Calculated properties

Q: What does hybrid DFT (HSE06) give for MgV3I8 (space group C2/m)?
A: The computed E$_{g}$^dir is 3.82 eV and the computed band gap with SOC is 3.67 eV.

Q: What does DFT (r2SCAN) give for Mg5NiPt6 (space group Immm)?
A: The Mg–Pt nearest-neighbor distance is 2.65 Å and the Ni–Pt nearest-neighbor distance is 2.68 Å.

Q: What does DFT (r2SCAN) give for tetragonal Co3 Ir4 Ru1 (space group P4/mmm)?
A: The electron occupation of the 3d subshell per cobalt atom is 7.6, the occupied Co 3d band center relative to the Fermi level is -2.82 eV, the electron occupation of the 4d subshell per ruthenium atom is 7.1, the occupied Ru 4d band center relative to the Fermi level is -3.44 eV, the electron occupation of the 5d subshell per iridium atom is 7.9 and the occupied Ir 5d band center relative to the Fermi level is -3.65 eV.

Task: estimate the r2SCAN+rVV10 with HSE06 band edges result for 1L-PbI$_{2}$ on a ZrC(100) electrode (remark: this method failed a lab check: a barrier's change between two contacts, against spectra).
Answer: Φ$_{Bp}$ 2.92 eV

Q: What does r2SCAN with HSE06 band edges give for a H interstitial in CaFe2O4-type CaCo$_{2}$O$_{4}$ (Δμ at the growth limit of lowest defect ΔH$_{f}$)?
A: The ΔH$_{f}$ (E$_{F}$ = E$_{VBM}$ + E$_{g}$/2) is 1.55 eV.

Q: What does DFT (r2SCAN) give for rhombohedral Mg1 Ni3 S4 (space group R$\bar{3}$m)?
A: The bulk modulus is 102 GPa.

Q: What does PET-OMat-S (machine-learned potential) give for Co2Rh3NiAl6 (space group Pm)?
A: The Hill shear modulus is 73.35 GPa, the VRH Young's modulus is 193.3 GPa, the Poisson's ratio (Voigt–Reuss–Hill average) is 0.317, the polycrystalline longitudinal sound velocity is 6.237 km s⁻¹, the polycrystalline shear wave velocity is 3.225 km s⁻¹ and the Debye temperature from elastic constants is 460.7 K.

Q: What does DFT (r2SCAN) give for RbLa2Au4 (space group I4/mmm)?
A: The mass density is 9.69 g/cc, the cohesive energy of the solid is 3.89 eV per atom and the total DOS at the Fermi energy is 0.478 per eV per atom.